α-MnMoO4 / r²SCAN / mass per unit volume: 4.21 g cm⁻³ / energy relative to competing phases: 23 meV per atom / crystal binding energy relative to isolated atoms: 5.51 eV atom⁻¹; vs experimental value: density 4.05 g/cm³ (α, 297 K, pycnometry)
LaAuSn (P6_3mc, no. 186) / r²SCAN / mass per unit volume: 8.63 g cm⁻³ / crystal binding energy relative to isolated atoms: 4.33 eV atom⁻¹ / Fermi-level density of states: 0.51 per eV per atom
PbSnBr4 (Pmn2_1, no. 31) / optB86b-vdW / mass per unit volume: 5.92 g cm⁻³ / energy relative to competing phases: 4 meV per atom
Re2TcNi2 (Cmcm, no. 63) / r²SCAN+rVV10 / mass per unit volume: 15.26 g cm⁻³ / crystal binding energy relative to isolated atoms: 6.54 eV atom⁻¹ / Fermi-level density of states: 0.732 per eV per atom